First-principles data

## La3MnGaSe7 in P63
r²SCAN+rVV10 results
m*_DOS (electrons): 6.5 mₑ
effective density of states at the conduction band edge at room temperature: 4.2e+20 cm^-3
ΔE to next CB (same spin): 0.00 eV
hole effective mass: 2.2 mₑ
hole DOS mass mdh: 4.2 mₑ
Nv at room temperature: 2.2e+20 cm^-3

## NaCaB5O9 in P21/c
r²SCAN results
m*_DOS (electrons): 0.67 mₑ
effective density of states at the conduction band edge at room temperature: 1.4e+19 cm^-3
energy separation between the two lowest conduction bands: 0.46 eV
hole effective mass: 9.6 mₑ
hole DOS mass mdh: 9.5 mₑ
Nv at room temperature: 7.4e+20 cm^-3